DFT-r2SCAN gives tetragonal Rb4PuO5 (I4) a Pu spin moment magnitude (with SOC) of 1.67 μ_B.

r²SCAN+rVV10 gives MgPu2Cl6 (C2/m) a net magnetic moment μ of 1.3 μB/atom.

DFT-r2SCAN predicts that monoclinic Hf2IrCu (P21/m) has a main component V_zz of the EFG tensor at Cu of 4.10 ×10²¹ V/m², a copper electric field gradient (EFG) asymmetry parameter of 0.53, a Cu quadrupolar coupling constant C_Q (absolute value) of 21.8 MHz and a position of the highest-frequency peak in the copper NQR spectrum of 11.4 MHz.

r²SCAN+rVV10 gives monoclinic CsLiYCl5 (C2/c) an average electron effective mass of 2.00 m0.

BLYP gives rhombohedral KInBa2Br6 (R3) an average electron effective mass of 1.17 m0.

DFT-r2SCAN gives tetragonal MgTiIr2 (P4/mmm) an average Bader volume of Mg of 4.9 Å^3, an average Bader volume of Ti of 8.4 Å^3 and an average Bader volume of Ir of 22.9 Å^3.

r²SCAN+rVV10 gives triclinic C12H11ClN4O (P-1) an average Bader volume of C of 9.4 Å^3, an average Bader volume of H of 5.7 Å^3, an average Bader volume of O of 17.8 Å^3, an average Bader volume of N of 13.8 Å^3 and an average Bader volume of Cl of 28.5 Å^3.

r²SCAN+rVV10 predicts that CrN(100) deposited on monoclinic Ga2O3(100) has a work of separation (WoS) of 2.72 J m⁻², a shortest nearest-neighbor distance across the interface of 2.02 Å and an interface dipole potential step ΔV of 0.00 eV.

r²SCAN+U gives GdCrO3 (Pnma) a Pugh's ratio B/G of 1.98, a longitudinal speed of sound of 6.66 km s⁻¹, a v_t of 3.66 km s⁻¹, a mean sound velocity v_m of 4.08 km s⁻¹, a θ_Debye of 543 K and an amorphous limit of the lattice thermal conductivity of 1.6 W m⁻¹ K⁻¹.

r²SCAN+rVV10 shifted to the HSE06 gap gives monoclinic C11H15Cl6NO3 (P21) a static index of refraction (electronic only) of 1.66, an electronic dielectric constant of 2.74, a refractive index at 589 nm of 1.67, a static electronic birefringence of 0.053, an optical birefringence at 589 nm of 0.056 and an Abbe number of 54.

r²SCAN+rVV10 gives rhombohedral Ge2Te3 (R-3m) an occupied Te 5p band centre relative to E_F of -2.70 eV.

r²SCAN+rVV10 predicts that rhombohedral Rb4HgBi2 (R-3m) has a main component V_zz of the EFG tensor at Bi of 57.4 ×10²¹ V/m², a bismuth electric field gradient (EFG) asymmetry parameter of 0.00, a Bi quadrupolar coupling constant C_Q (absolute value) of 585 MHz and a position of the highest-frequency peak in the bismuth NQR spectrum of 97.5 MHz.

DFT-HSE06 predicts that Hf3Ru2Ni (P4/mmm) has a calculated band gap of 0.0 eV.

DFT-r2SCAN predicts that double perovskite Sr2MgUO6 has a Pugh's ratio B/G of 2.09, a longitudinal speed of sound of 5.54 km s⁻¹, a v_t of 2.99 km s⁻¹, a mean sound velocity v_m of 3.34 km s⁻¹, a θ_Debye of 415 K and an amorphous limit of the lattice thermal conductivity of 1.1 W m⁻¹ K⁻¹.

r²SCAN+rVV10 gives trigonal RbNaNpCl6 (P-31c) a distance to the convex hull of 21 meV per atom, an E_coh per atom of 3.88 eV atom⁻¹, a crystal density of 3.16 g/cm³ and a DFT+SOC formation energy of -2.240 eV atom⁻¹.

DFT-PBEsol predicts that trigonal Ga2AlAs3 (P3m1) has a calculated band gap of 0.7 eV.

DFT-HSE06 gives BaAg2TiF8 (P2/m) (+1.5% biaxial strain in the (100) plane, other dimensions held) a calculated band gap of 3.9 eV.

DFT-r2SCAN predicts that tetragonal La2Ir4Ga3Ge (P-4m2) has an Ir–Ga nearest-neighbor distance of 2.50 Å, an Ir–Ge nearest-neighbor distance of 2.51 Å and a La–Ir nearest-neighbor distance of 3.25 Å.

DFT-r2SCAN gives tetragonal YCuGa2Al (I-4m2) a Fermi-level density of states of 0.19 per eV per atom.

DFT-r2SCAN gives triclinic AuGe13Si17P (P1) a product of resistivity and electron mean free path along the least favourable axis of 414 ×10⁻¹⁶ Ω m².

r²SCAN shifted to the HSE06 gap gives Li3BaCrN3 (R-3) a static index of refraction (electronic only) of 2.77, an electronic dielectric constant of 7.68, a refractive index at 589 nm of 3.03, a static electronic birefringence of 0.217, an optical birefringence at 589 nm of 1.784 and a direct-transition absorption onset at α = 1 × 10⁴ cm⁻¹ of 1.58 eV.

DFT-r2SCAN gives orthorhombic La2Pt2In (Cmmm) an incompressibility of 80 GPa.

DFT-r2SCAN gives triclinic Mg5Al (P1) a real permittivity ε′ at 633 nm of -34 and an imaginary part of the dielectric function at 633 nm of 13.

DFT-r2SCAN predicts that orthorhombic Mg5HfIn6 (Immm) has an average volume per atom of 22 Å3/atom.

DFT-r2SCAN predicts that rhombohedral Hf6VN7 (R-3) has a crystal density of 12.74 g/cm³, an E_coh per atom of 7.26 eV atom⁻¹ and a DOS(E_F) of 0.27 per eV per atom.

DFT-r2SCAN predicts that monoclinic MgZr4(PO4)6 (Pc) has a Zr 4d electron count per atom (filled states) of 1.7, a mean energy of the filled zirconium 4d states measured from the valence band edge of -3.84 eV, a P 3p electron count per atom (filled states) of 1.0, a mean energy of the filled phosphorus 3p states measured from the valence band edge of -5.01 eV, an O 2p electron count per atom (filled states) of 5.0 and a mean energy of the filled oxygen 2p states measured from the valence band edge of -2.70 eV.

DFT-r2SCAN predicts that a random substitutional alloy of Sr0.25La0.75Al4 (I4/mmm) has an E_mix of 3.9 meV per atom, a regular-solution coefficient of the mixing energy of 0.104 eV per shared site, a crystal density of 3.63 g/cm³ and a volume in excess of the Vegard's law prediction of -0.2 %.

DFT-PBEsol gives SrSn2Te3 (P-3m1) an orientationally averaged effective hole mass (harmonic average) of 0.157 m0, a G_Hill of 25.20 GPa, a Hill Young's modulus E_H of 63.20 GPa, an elastic stiffness c11 of 73.82 GPa and an elastic stiffness c12 of 19.03 GPa.

GAM predicts that tetragonal ordered BeGe0.5Si0.5P2 (I-4) has an average volume per atom of 17 Å3/atom.

DFT (LDA) predicts that 2H-Ag has a lowest ω_opt(Γ) (< 0 if imaginary) of 71.24 cm⁻¹.

r²SCAN+rVV10 gives GaSbO3 (R-3) an ω_max of 759 cm⁻¹, a phonon band centre of 357 cm⁻¹, a Debye temperature θ_D from the average phonon frequency of 685 K, a largest gap in the phonon spectrum of 17 cm⁻¹, a vibrational zero-point energy of 66.4 meV per atom and a constant-volume specific heat (Cv, 298 K) of 0.398 J g⁻¹ K⁻¹.

r²SCAN+rVV10 predicts that hexagonal Na2CuAuTe2 (P-6m2) has an imaginary dielectric function ε_2 (interband only) at 3 eV of 6.9 and an imaginary dielectric function ε_2 (interband only) at 5 eV of 8.1.